With r²SCAN+D4, we obtain for stibnite-type BiSbSe3 an exfoliation energy of 18.6 meV/Å².
Calculations on Al4O3(AsO4)2 (R32, No. 155) with r²SCAN+D4 yield an exfoliation energy of 31.3 meV/Å².
With r²SCAN+rVV10, we obtain for HfTe2 (P6_3mc, No. 186) an exfoliation energy of 18.5 meV/Å², an exfoliation energy of 85 meV/atom, a layer states at Fermi level of 0.15 per eV per atom, a layer band overlap of 0.05 eV and a layer work function of 4.82 eV.
With r²SCAN+D4, we obtain for 1T-TiTe2 (P-3m1, No. 164) an exfoliation energy of 17.9 meV/Å².
Calculations on Ca4S3 (R-3m, No. 166) with optB86b-vdW yield an exfoliation energy of 93.4 meV/Å².
With r²SCAN+U+rVV10, we obtain for Pu2VCl8 (C2/m, No. 12) an exfoliation energy of 12.0 meV/Å², an exfoliation energy of 50 meV/atom, a layer ionisation energy of 5.90 eV and a layer electron affinity of 5.35 eV.
With r²SCAN+rVV10, we obtain for TiGeTe4 (P2/m, No. 10) an exfoliation energy of 21.05 meV/Å².